NaCl-type scandium bismuthide | DFT (PBE) | volume of the unit cell (Z = 4) 218.9 Å³
La3BCCl3 (P2_1/m) | DFT (r2SCAN) | volume of the conventional unit cell 352.3 Å³ | number of formula units Z 2 | volume per atom 22.02 Å³
TaMoN (P4/nmm) | DFT-LDA | cell volume V 71.22 Å³ | number of formula units Z 2
Ni5Pt2Ge (Immm) | DFT (r2SCAN) | unit cell volume (16 atoms) 197.0 Å³
Ca2PtSi (Cmcm) | DFT (PBE) | unit-cell volume (Z = 4) 355.2 Å³
ω-titanium | DFT (r2SCAN) | unit-cell volume 51.45 Å³ | number of atoms in the cell 3 | volume per atom 17.15 Å³
Ti3Ni (Cmcm) | DFT (r2SCAN) | conventional cell volume (16 atoms) 244.0 Å³ | volume per atom 15.25 Å³
Ba2Mn2GeSb3 (Imm2) | DFT (r2SCAN) | unit cell volume 488.2 Å³ | number of formula units Z 2
PbCdSSe (R3m) | DFT (PBEsol) | unit cell volume (hexagonal axes) 285.7 Å³ | number of formula units Z 3
B5C2 (C2) | DFT (r2SCAN) | conventional cell volume (28 atoms) 191.8 Å³ | volume per atom 6.850 Å³
SrPdGa (P-62m) | DFT (r2SCAN) | unit cell volume (9 atoms) 199.9 Å³
La4Te2Se2HF3 (Cm) | hybrid DFT (HSE06) | cell volume V 536.8 Å³ | number of atoms in the cell 24 | volume per atom 22.37 Å³
Na2MnAlH6 (Fm-3m) | DFT (r2SCAN) | cell volume 400.8 Å³ | number of atoms in the cell 40
ferrielectric CIPS | r2SCAN+rVV10 | conventional cell volume 842.0 Å³ | number of formula units Z 4
RhPt5 (P4/mmm) | DFT (PBEsol) | unit cell volume (Z = 1) 88.66 Å³
spinel manganese chromite | PET-OMat-S (machine-learned potential) | unit-cell volume 637.6 Å³ | number of formula units Z 8 | volume per atom 11.39 Å³
CoRuP (F-43m) | DFT (r2SCAN) | unit cell volume (Z = 4) 151.9 Å³ | volume per atom 12.66 Å³
ScPb2PS6 (Fm-3m) | DFT (PBEsol) | conventional cell volume (Z = 4) 819.1 Å³ | volume per atom 20.48 Å³
BaGe5 (Imma) | DFT (r2SCAN) | cell volume V 571.7 Å³ | number of atoms in the cell 24 | volume per atom 23.82 Å³
TiO (Pm-3m) | DFT (r2SCAN) | cell volume 66.84 Å³ | number of formula units Z 3
Ba2CoGa (R3m) | hybrid DFT (HSE06) | cell volume (hexagonal axes) 428.6 Å³ | number of atoms in the cell 12
LuNbO4 (lutetium niobate) (P2/c) | DFT (PBE) | unit cell volume 142.7 Å³ | number of atoms in the cell 12
UCo4Sn (F-43m) | DFT (r2SCAN) | unit cell volume (Z = 4) 326.8 Å³
Pd14Au8Hg20Cd19S14 (P-4m2) | r2SCAN+rVV10 | volume of the conventional unit cell (75 atoms) 1565 Å³
MnP-type MoAs (Pnma) | DFT (r2SCAN) | unit cell volume 130.1 Å³ | number of atoms in the cell 8
Mg2PbSnTe4 (P2/m) | hybrid DFT (HSE06) | unit cell volume (Z = 1) 238.8 Å³ | volume per atom 29.85 Å³
Hf2ZnAl3 (R-3m) | DFT (r2SCAN) | cell volume (hexagonal axes, 18 atoms) 301.1 Å³
OsIr2 (Immm) | DFT (r2SCAN) | unit-cell volume (6 atoms) 84.78 Å³ | volume per atom 14.13 Å³
Mg2Cu2HfSiO8 (C2/m) | MACE-MPA-0 (machine-learned potential) | unit cell volume (Z = 2) 302.2 Å³
Ti2Sn (I4/mmm) | DFT (PBEsol) | volume of the conventional unit cell 106.6 Å³ | number of formula units Z 2
Sr15LaBi12Br4 (P2) | r2SCAN+rVV10 | conventional cell volume (Z = 1) 1170 Å³
CaLaSe2 (P4/mmm) | DFT-LDA | unit-cell volume 103.1 Å³ | number of atoms in the cell 4